Computed values

formula & symmetry & theory & remark & result \\
\hline
IrV2NbO8 & Cmmm & revPBE & another spin order may be lower & magnetic moment 1.61 μB/formula unit \\
CrP2 & C2/m & revTPSS & - & total spin moment 0.00 μB/formula unit \\
Rb2V2HCl5 & Amm2 & r2SCAN+U+rVV10 & - & net moment 6.0 μB/formula unit \\
Zn2MnO3 & Cc & r2SCAN+U & - & net magnetic moment per formula unit 0.00 μB \\
Sc2ZrS4 & Cmmm & r²SCAN & - & total magnetic moment 0.00 μB per formula unit \\
Mn8V3CrIr4 & Pm-3m & r²SCAN & doubtful; another spin order may be lower & total spin moment 17.39 μB per formula unit \\
Cs3Cu2O3 & I4/mmm & r²SCAN & - & net moment 1.00 μB per formula unit \\
LiNiBr4 & I-4 & LDA & - & magnetic moment 0.00 μB per formula unit \\
Gd4CO4 & R-3m & r²SCAN & - & magnetic moment per formula unit 0.00 μB \\
Al2MoSe4 & P6_3/mmc & r2SCAN+rVV10 & the magnetic order is undecided & net magnetic moment 0.00 μB per formula unit \\
Ti2NbVO8 & P1 & GGA-PBEsol & another spin order may be lower & total spin moment per formula unit 1.98 μB \\
Cu6PtO8 & P2/m & r²SCAN & the magnetic order is undecided & total spin moment per formula unit 0.17 μB \\
MoO3 & R3 & r2SCAN+U & - & total magnetic moment 0.00 μB/formula unit \\
CdMnTe2 & P4/mmm & GGA-PBE & not the ground state & total spin moment 4.80 μB/formula unit \\
YZrSe2 & R-3m & GGA-PBEsol & - & magnetic moment 0.00 μB per formula unit \\
CaMgGeO4 & Pnma & r2SCAN+rVV10 & - & net moment 0.00 μB/formula unit \\